FeNiPt3 [#15] / r2SCAN / distance to the convex hull 52 meV atom⁻¹ / cohesive energy 5.50 eV/atom / DOS at EF 0.80 per eV per atom / Sommerfeld constant without mass enhancement 9.45 mJ/(mol K²) / theoretical density 16.66 g/cc / heat of formation with spin-orbit effects included -0.215 eV/atom
CaInSe2 [#123] / r²SCAN+rVV10 / distance to the convex hull 67 meV atom⁻¹ / cohesive energy 3.99 eV/atom / DOS at EF 0.28 per eV per atom / Sommerfeld constant without mass enhancement 2.60 mJ/(mol K²) / theoretical density 5.11 g/cc